Computed values

Cu$_{5}$LiBr$_{12}$ (C2/m) | HSE06 hybrid DFT | maximum absolute local magnetic moment on Cu (atomic-sphere integration) 0.56 μ_B | maximum absolute local magnetic moment on Br (atomic-sphere integration) 0.16 μ_B
RhInSbO$_{6}$ (P$\bar{3}$1c) | HSE06 hybrid DFT | maximum absolute local magnetic moment on Rh (atomic-sphere integration) 0.59 μ_B
PtZnSbO$_{6}$ (P$\bar{3}$1c) | HSE06 hybrid DFT | maximum absolute local magnetic moment on Pt (atomic-sphere integration) 0.26 μ_B | maximum absolute local magnetic moment on O (atomic-sphere integration) 0.11 μ_B
Ti$_{3}$PdNa$_{4}$S$_{8}$ (Pm) | HSE06 hybrid DFT | maximum absolute local magnetic moment on Pd (atomic-sphere integration) 0.94 μ_B | maximum absolute local magnetic moment on Ti (atomic-sphere integration) 0.75 μ_B | maximum absolute local magnetic moment on S (atomic-sphere integration) 0.11 μ_B
PdSrIO$_{6}$ (C2) | HSE06 hybrid DFT | maximum absolute local magnetic moment on Pd (atomic-sphere integration) 0.57 μ_B | maximum absolute local magnetic moment on O (atomic-sphere integration) 0.12 μ_B
CoLa$_{6}$Cl$_{10}$ (P$\bar{1}$) | HSE06 hybrid DFT | maximum absolute local magnetic moment on Co (atomic-sphere integration) 1.39 μ_B | maximum absolute local magnetic moment on La (atomic-sphere integration) 0.12 μ_B
MoPbCl$_{6}$ (C2/c) | HSE06 hybrid DFT | maximum absolute local magnetic moment on Mo (atomic-sphere integration) 1.36 μ_B
potassium tetrafluorocuprate(II) (I4/mmm) | HSE06 hybrid DFT | maximum absolute local magnetic moment on Cu (atomic-sphere integration) 0.83 μ_B
BaMg30NiO32 (P4/mmm) | HSE06 hybrid DFT | maximum absolute local magnetic moment on Ni (atomic-sphere integration) 1.65 μ_B
TcCoO$_{5}$ (C2/c) | HSE06 hybrid DFT | maximum absolute local magnetic moment on Co (atomic-sphere integration) 2.79 μ_B
Ca2CeMoO6 (P21/c) | HSE06 hybrid DFT | maximum absolute local magnetic moment on Mo (atomic-sphere integration) 1.07 μ_B | maximum absolute local magnetic moment on Ce (atomic-sphere integration) 0.10 μ_B
CeAc2N3 (Cmc21) | HSE06 hybrid DFT | maximum absolute local magnetic moment on Ce (atomic-sphere integration) 0.81 μ_B